Crystal & Space group & Method & Remark & Result \\
\hline
MgNiO₃ & R-3 & r²SCAN+U+rVV10 & - & total spin moment per formula unit 0.00 μB \\
NaAcGeS₄ & P2₁ & r2SCAN meta-GGA & - & magnetic moment per formula unit 0.00 μB \\
KBiSe₂ & C2/c & r²SCAN+rVV10 & - & total magnetic moment 0.00 μB per formula unit \\
Lu₃InN₄ & P2/c & r2SCAN meta-GGA & - & total spin moment 0.00 μB/formula unit \\
Ca₂NiF₆ & P4₂/mnm & r²SCAN+U & - & total magnetic moment per formula unit 2.00 μB \\
Al₃BC & Pnma & HSEsol & - & total magnetic moment 0.00 μB per formula unit \\
FePtNi₂ & Pmmm & LDA (VWN) & another spin order may be lower & magnetic moment per formula unit 4.19 μB \\
Sr₂Mn₂OTe₂F₂ & I4/mmm & PBEsol+SOC & - & total magnetic moment 0.00 μB per formula unit \\
Sc₃Fe₃SiAs₂ & P-62m & r2SCAN meta-GGA & - & net moment 2.27 μB per formula unit \\
FeZrCl₆ & P-31c & r²SCAN+U & the magnetic order is undecided & total magnetic moment 0.00 μB per formula unit \\
Li3Co2GaO6 & P-3m1 & r²SCAN+U & - & magnetic moment 0.00 μB/formula unit \\
TaNiRhGa & I-4m2 & r2SCAN meta-GGA & - & net moment 1.03 μB per formula unit \\
Ca₂PdGe₃ & P6/mmm & DFT (PBE) & - & net moment per formula unit 0.00 μB \\
Ba₂Ag₂VF₁₂ & P-1 & r²SCAN+U & - & magnetic moment 0.00 μB per formula unit \\
Ta5VPd2 & P-4m2 & r2SCAN meta-GGA & another spin order may be lower & magnetic moment per formula unit 0.80 μB \\
LuFe₂B₂ & I4/mmm & r²SCAN+rVV10 & - & magnetic moment 3.22 μB/formula unit \\
Sr₂RuAlSe₆ & Fm-3m & WC & another spin order may be lower & magnetic moment 1.94 μB/formula unit \\
Cs₃Au₃As₂ & R-3m & r2SCAN meta-GGA & - & net magnetic moment 0.00 μB per formula unit \\
AlSiCN & Pmn21 & r2SCAN meta-GGA & - & net moment per formula unit 0.00 μB \\
Tm2Pd3In & P-3m1 & r2SCAN meta-GGA & 4f moments left out & net moment 0.00 μB/formula unit \\
SrCu₄O₃ & Pmma & r2SCAN meta-GGA & - & net moment per formula unit 0.00 μB \\
Li₂NiH₄ & P4/mmm & r2SCAN meta-GGA & - & magnetic moment per formula unit 0.00 μB \\
rutile VO2 & P42/mnm & DFT (PBEsol) & - & total spin moment 1.00 μB/formula unit \\
SrZnSe₂ & I-42d & r²SCAN+rVV10 & - & magnetic moment 0.00 μB per formula unit \\